First-principles data

HgGa2Se2 (C2/m) | DFT (PBEsol) | conventional cell volume (10 atoms) 262.8 Å³
IrP2 (P21/c) | PET-OMAD-S (machine-learned potential) | conventional cell volume 180.7 Å³ | number of formula units Z 4 | volume per atom 15.06 Å³
WRe2C (P3m1) | r2SCAN meta-GGA | conventional cell volume (Z = 1) 50.64 Å³
α-GeTe | DFT (PBE) | conventional cell volume (hexagonal axes, 6 atoms) 173.3 Å³
Sr2Zn2Sb3 (C2/m) | r2SCAN+rVV10 | conventional cell volume (28 atoms) 798.3 Å³ | volume per atom 28.51 Å³
TaCoNiSi3 (R3m) | r2SCAN meta-GGA | conventional cell volume (hexagonal axes) 249.8 Å³ | number of formula units Z 3 | volume per atom 13.88 Å³
WCo5Al4 (P4/mmm) | PET-OMat-S (machine-learned potential) | conventional cell volume (10 atoms) 118.8 Å³
Mg2Pt9Ag (P4/mmm) | r2SCAN meta-GGA | conventional cell volume 184.0 Å³ | number of formula units Z 1 | volume per atom 15.33 Å³
Au6BBi2 (Fm-3m) | PET-OMat-S (machine-learned potential) | conventional cell volume (36 atoms) 699.7 Å³
cubic perovskite BaPbO3 | LAK | conventional cell volume (Z = 1) 82.03 Å³ | volume per atom 16.41 Å³
Rb2LaNpS4 (P2/m) | r2SCAN+rVV10 | conventional cell volume 236.3 Å³ | number of atoms in the cell 8
Y2Fe2O5 (Pbam) | PBE+U | conventional cell volume (18 atoms) 222.5 Å³ | volume per atom 12.36 Å³
Zn2GeSiN4 (I-42m) | DFT (PBEsol) | conventional cell volume 171.0 Å³ | number of atoms in the cell 16
Na2Tl (I4/mmm) | r2SCAN meta-GGA | conventional cell volume 172.4 Å³ | number of formula units Z 2 | volume per atom 28.74 Å³
fluorite-type PtSn2 (Fm-3m) | r2SCAN meta-GGA | conventional cell volume (Z = 4) 271.6 Å³ | volume per atom 22.64 Å³
MnP (Pnma) | DFT (PBEsol) | conventional cell volume 91.65 Å³ | number of formula units Z 4 | volume per atom 11.46 Å³
PbSiO3 (Pm-3m) | DFT-LDA | conventional cell volume 49.46 Å³ | number of formula units Z 1 | volume per atom 9.891 Å³
C40H24F4N2O8Rh2 (P-1) | r2SCAN+rVV10 | conventional cell volume (Z = 1) 940.8 Å³
PtNi2 (I4/mmm) | PET-OMat-S (machine-learned potential) | conventional cell volume (6 atoms) 75.18 Å³ | volume per atom 12.53 Å³
BaAu3Ge (I4mm) | r2SCAN meta-GGA | conventional cell volume (Z = 2) 234.6 Å³
tetragonal CHN (I4mm) | vdW-DF-cx | conventional cell volume 81.14 Å³ | number of formula units Z 2 | volume per atom 13.52 Å³
Pb6SeTe5 (P2/m) | DFT (PBE) | conventional cell volume (Z = 1) 413.7 Å³
BeVF4 (Cmcm) | r2SCAN+rVV10 | conventional cell volume (24 atoms) 266.6 Å³ | volume per atom 11.11 Å³
MoSn15Ge31Si16As (P1) | r2SCAN meta-GGA | conventional cell volume 1569 Å³ | number of formula units Z 1
FeRu2B3 (R32) | HISS | conventional cell volume (hexagonal axes) 164.5 Å³ | number of formula units Z 3
FeZr6N4 (Cmcm) | r2SCAN meta-GGA | conventional cell volume 614.2 Å³ | number of formula units Z 4
Ti2V10CrMo3 (Pmmm) | r2SCAN meta-GGA | conventional cell volume 222.9 Å³ | number of atoms in the cell 16
C6H12N2O4 (P-1) | HSE06+D3 | conventional cell volume 193.8 Å³ | number of atoms in the cell 24
IrSbTe (P213) | r2SCAN meta-GGA | conventional cell volume (Z = 4) 268.1 Å³
CaCu2As2 (I4/mmm) | r2SCAN meta-GGA | conventional cell volume (10 atoms) 178.3 Å³
InGa2As2Sb (P3m1) | PET-OMat-S (machine-learned potential) | conventional cell volume 167.4 Å³ | number of atoms in the cell 6
Na2Li4S3 (I4/mmm) | vdW-DF3-opt2 | conventional cell volume (Z = 2) 297.5 Å³ | volume per atom 16.53 Å³